* Y6CrO12 in R-3: DFT-r2SCAN conventional cell volume (hexagonal axes, Z = 3) 749.0 Å³, volume per atom 13.14 Å³
* SrOs$_{2}$O$_{6}$ in P$\bar{3}$1m: r2SCAN+D3(BJ) unit cell volume 123.5 Å³, number of formula units Z 1, volume per atom 13.73 Å³
* HfZr3Ga2 in Fmm2: DFT-r2SCAN conventional cell volume 482.9 Å³, number of atoms in the cell 24
* Cd$_{3}$Zr in P4/mmm: DFT-PBEsol unit cell volume 81.46 Å³, number of atoms in the cell 4